First-principles data

crystal; symmetry; theory; result
Ag2CuBr2Cl; Cmc21; r²SCAN+rVV10; "mean Bader basin volume (Ag) 20.5 Å³; mean Bader basin volume (Cu) 13.7 Å³; mean Bader basin volume (Br) 28.4 Å³; mean Bader basin volume (Cl) 24.4 Å³"
YMg2Ag2; I4/mmm; r2SCAN; "mean Bader basin volume (Y) 18.5 Å³; mean Bader basin volume (Mg) 8.1 Å³; mean Bader basin volume (Ag) 38.0 Å³"
C9H17NO4; P21; r²SCAN+rVV10; "mean Bader basin volume (C) 6.9 Å³; mean Bader basin volume (H) 5.5 Å³; mean Bader basin volume (O) 15.9 Å³; mean Bader basin volume (N) 9.4 Å³"
Fe1 Ir1 S4; P2₁/c; r2SCAN; "mean Bader basin volume (Fe) 9.2 Å³; mean Bader basin volume (Ir) 14.8 Å³; mean Bader basin volume (S) 15.4 Å³"